DFT results

Calculations on NaCeSeS (space group R3m, #160) with r2SCAN+rVV10 yield a μ_0M_s of 0.11 T.
Calculations on C₁₀H₁₀BrO₅P (space group P1̄, #2) with r2SCAN+rVV10 yield a number of electrons in occupied 2p states per O atom of 4.8, a band center ε_2p − E_VBM of occupied O states of -4.42 eV, a number of electrons in occupied 4p states per Br atom of 5.0 and a band center ε_4p − E_VBM of occupied Br states of -2.27 eV.
With r2SCAN, we obtain for Ni₁₂GaB₅ (space group Immm, #71) a smallest boron–boron separation d_min of 1.78 Å, a minimum Ni–B interatomic distance of 1.97 Å and a minimum Ni–Ga interatomic distance of 2.40 Å.
Calculations on PtAu₃ (space group C2/m, #12) with r2SCAN yield a theoretical bandgap of 0.0 eV.